First-principles data

When Yb3Ni2Si2 in R-3m is calculated with DFT (r2SCAN), the largest local moment is 0.24 μB, the J_s is 0.04 T, the absolute spin polarisation at the Fermi level is 26 % and the E(lowest non-FM order) − E(FM) is 5 meV per magnetic atom.
When La2Fe2P2N in C2/m is calculated with DFT (r2SCAN), the largest local moment is 2.34 μB, the J_s is 0.00 T, the absolute spin polarisation at the Fermi level is 0.0 % and the E(lowest non-FM order) − E(FM) is -58 meV per magnetic atom.
We ran DFT (r2SCAN) on KMnN2 in Pnma and found that its largest local moment is 0.93 μB, its J_s is 0.00 T, its absolute spin polarisation at the Fermi level is 0.0 % and its E(lowest non-FM order) − E(FM) is -20 meV per magnetic atom.
We ran DFT (r2SCAN) on NaMn2InS4 in P-3m1 and found that its largest local moment is 4.13 μB, its J_s is 0.00 T and its E(lowest non-FM order) − E(FM) is -129 meV per magnetic atom.
When Li4YbAs2 in R-3m is calculated with DFT-PBEsol (remark: the magnetic order is undecided), the largest local moment is 0.09 μB, the J_s is 0.01 T, the absolute spin polarisation at the Fermi level is 58 % and the E(lowest non-FM order) − E(FM) is 0.0 meV per magnetic atom.
We ran r2SCAN+rVV10 on Li2Ti3ZnBi3 in P6_3/mcm and found that its largest local moment is 0.68 μB, its J_s is 0.00 T, its absolute spin polarisation at the Fermi level is 0.0 % and its E(lowest non-FM order) − E(FM) is -19 meV per magnetic atom.
We ran DFT (r2SCAN) on KGdF4 in P4/mmm and found that its largest local moment is 6.88 μB, its J_s is 0.87 T and its E(lowest non-FM order) − E(FM) is 0.0 meV per magnetic atom.
When Fe2O3 (iron sesquioxide) in Cmc2_1 is calculated with DFT-PBE, the largest local moment is 3.10 μB, the J_s is 0.00 T and the E(lowest non-FM order) − E(FM) is -700 meV per magnetic atom. As measured, Fe2O3 (α, corundum, R-3c) has an ordered moment of 5 μB (for Fe, approximate, neutron diffraction). As measured, Fe2O3 (γ, inverse spinel, Fd-3m) has a saturation magnetisation of 0.519 T.
We ran DFT (r2SCAN) on NaGdW2O8 (NGW) in I-4 (remark: the magnetic order is undecided) and found that its largest local moment is 6.90 μB, its J_s is 0.53 T and its E(lowest non-FM order) − E(FM) is 0.0 meV per magnetic atom.
When Na2CrMn3As3 in C2/c is calculated with DFT (r2SCAN), the largest local moment is 3.95 μB, the J_s is 0.00 T and the E(lowest non-FM order) − E(FM) is -412 meV per magnetic atom.
When K2Mn3Br2Cl6 in R-3m is calculated with r2SCAN+U+rVV10 (remark: the magnetic order is undecided), the largest local moment is 4.50 μB, the J_s is 0.00 T and the E(lowest non-FM order) − E(FM) is 0.0 meV per magnetic atom.
When CuCo2O4 in Fd-3m is calculated with DFT-PBE, the largest local moment is 0.26 μB, the J_s is 0.17 T, the absolute spin polarisation at the Fermi level is 94 % and the E(lowest non-FM order) − E(FM) is 14 meV per magnetic atom.